compound & symmetry & theory & cell volume V (28 atoms) [Å³] \\
\hline
Pt2Sc2Ge3 & Cmcm, #63 & DFT (r2SCAN) & 493.6 \\